Task: estimate the the study of doping limits (r²SCAN, against HSE06's band edges) result for RhTaO4 (space group P2).
Answer: E_pin(p-type) − E_VBM 1.11 eV, n-type Fermi-level limit below EC 1.40 eV and lower of the two doping limits, each measured into the gap from its band edge 1.11 eV

Task: estimate the the study of doping limits (r²SCAN, against HSE06's band edges) result for AgGeSiP₃ (space group Cm, #8).
Answer: E_pin(p-type) − E_VBM -1.26 eV